Computed values

With DFT-r2SCAN, we obtain for orthorhombic Pt5RhSc2 (Pbam) a Sc–Pt nearest-neighbor distance of 2.77 angstrom, a Sc–Rh nearest-neighbor distance of 2.78 angstrom and a minimum Pt–Pt interatomic distance of 2.79 angstrom.
Calculations on tetragonal Bi2Sc2Na2O (I4/mmm) with DFT-r2SCAN yield a Sc–O nearest-neighbor distance of 2.22 angstrom, a Na–O nearest-neighbor distance of 2.93 angstrom and a Sc–Bi nearest-neighbor distance of 3.06 angstrom.